Calculated properties

| Compound | Space group | Functional | Result |
|---|---|---|---|
| TiSnS3Se | P3m1 | PET-OMat-S+D3(BJ) (machine-learned potential) | unit cell volume 127.8 Å³; number of atoms in the cell 6; volume per atom 21.30 Å³ |
| Sc2ZrAl | I4/mmm | GGA-PBE | unit cell volume 170.3 Å³; number of formula units Z 2 |
| NaZnGa2 | Cmcm | MACE-MPA-0 (machine-learned potential) | unit cell volume (Z = 4) 311.8 Å³; volume per atom 19.49 Å³ |
| sodium gallate | Pna21 | GGA-PBEsol | unit cell volume 211.1 Å³; number of formula units Z 4 |
| MnFe7 | Fm-3m | MACE-MPA-0 (machine-learned potential) | unit cell volume 345.5 Å³; number of formula units Z 4; volume per atom 10.80 Å³ |
| AgIn | Pm | GGA-PBEsol | unit cell volume 199.9 Å³; number of atoms in the cell 10 |
| Pd2AuTe6 | P-31m | rev-vdW-DF2 | unit cell volume 227.1 Å³; number of formula units Z 1 |
| Pb4Cd2Se3Te3 | Cm | r²SCAN | unit cell volume 715.6 Å³; number of formula units Z 2 |
| cubic SrVO3 | Pm-3m | r²SCAN+rVV10 | unit cell volume (5 atoms) 56.20 Å³ |
| LiTlCl4 | I-4 | r²SCAN+rVV10 | unit cell volume 318.1 Å³; number of formula units Z 2; volume per atom 26.51 Å³ |
| Li5Cu3 | P4/mmm | PET-OMAD-S (machine-learned potential) | unit cell volume 109.8 Å³; number of atoms in the cell 8 |
| Hg3Cd8GeS12 | P1 | HSEsol | unit cell volume 597.1 Å³; number of atoms in the cell 24; volume per atom 24.88 Å³ |